DFT results

Zn2SeBr2 (space group P-4m2) was studied in HSE06+D3, where its volume of the unit cell (Z = 2) equals 258.2 Å³.

Pd4Ag3 (space group I4/mmm) was studied in DFT (PBEsol), where its volume of the unit cell (14 atoms) equals 215.3 Å³.

Sc4As3Se (space group Pm-3m) was studied in SevenNet-l3i5 (machine-learned potential), where its volume of the unit cell (Z = 1) equals 166.0 Å³.

Within r2SCAN meta-GGA, Hf4RhPd (space group P4/mmm) is found to have a volume of the unit cell of 113.7 Å³ and a number of atoms in the cell of 6.